compound	space group	case	functional	remark	result
MnVSb₂O₈	No. 65	-	DFT-PBEsol	-	bulk modulus 191 GPa
Be₃SiPS₂Cl₃	No. 42	-	r²SCAN+rVV10	-	shear modulus μ 33 GPa; modulus of elasticity 79 GPa
La2YSi2	P4/mbm	-	DFT-r2SCAN	-	Vzz(La) 11.2 ×10²¹ V/m²; asymmetry parameter of the electric field gradient at La 0.10; absolute value of eQV_zz/h at the lanthanum nucleus 55.9 MHz; highest-frequency La NQR line 12.0 MHz; Vzz(Y) 6.48 ×10²¹ V/m²; asymmetry parameter of the electric field gradient at Y 0.00
Ba₃In(BO₃)₃	No. 148	neutral V_Ba defect, Ba-rich	DFT-r2SCAN	-	defect formation enthalpy ΔHf 9.7 eV
Pb5Hg2S6Se	Imm2	on the lattice of Cd5Hg2S6Se	DFT-PBEsol	-	calculated E_gap 0.0 eV
TaGe₂/AlN(0001)	-	-	r²SCAN with HSE06 band edges	this method failed its lab check	φBn 2.59 eV; φBp 3.01 eV
HfZrN₂O	No. 107	P = 12 GPa	DFT-HSE06	-	calculated smallest valence-to-conduction band gap at the same k-point 3.326 eV
AgCd₂GaSe₄	No. 6	-	r²SCAN+rVV10	-	Ag-4d N(EF) per eV per Ag atom 0.083; Cd-4d N(EF) per eV per Cd atom 0.002; Ga-4s N(EF) per eV per Ga atom 0.019; Ga-4p N(EF) per eV per Ga atom 0.010; Se-4p N(EF) per eV per Se atom 0.075
Y₃AlN₄	No. 29	-	DFT-r2SCAN	-	magnetic moment per atom 0.0 μ_B/atom
Mg₁₄ZnNiO₁₆	No. 47	-	r²SCAN+U	-	spacing between the uppermost valence band and the next one of like spin 0.35 eV
V5Si	Cmmm	-	DFT-r2SCAN	-	V 3d electron count per atom (filled states) 4.0; band center ε_3d − EF of occupied V states -1.48 eV; Si 3p electron count per atom (filled states) 3.2; band center ε_3p − EF of occupied Si states -3.70 eV
Sr₂OTe	No. 129	P = 2 GPa	MGGAC	-	electron band mass 0.36 mₑ